DFT results

- Ba2LuSbO6 [Fm-3m]: r²SCAN conventional cell volume 588.8 Å³, number of atoms in the cell 40
- InY3P2N2 [P4/mmm]: r²SCAN cell volume (8 atoms) 149.6 Å³, volume per atom 18.70 Å³
- Sn3C2Ge [P3m1]: PET-OMAD-S (machine-learned potential) volume of the conventional unit cell (6 atoms) 116.6 Å³, volume per atom 19.43 Å³
- Rh2O3(II)-type diindium trioxide: HSE06 cell volume 245.2 Å³, number of formula units Z 4
- ThPo5 [Cmcm]: r2SCAN+D4 unit cell volume (24 atoms) 1010 Å³, volume per atom 42.08 Å³
- ordered Cs1.5K0.5AuBr [P4/mmm]: r2SCAN+rVV10 conventional cell volume (16 atoms) 571.2 Å³, volume per atom 35.70 Å³
- YAlN2 [R-3m]: r²SCAN unit-cell volume (hexagonal axes) 274.0 Å³, number of atoms in the cell 24, volume per atom 11.42 Å³
- molybdenum(IV) telluride [P21/m]: rev-vdW-DF2 cell volume V (Z = 4) 309.0 Å³, volume per atom 25.75 Å³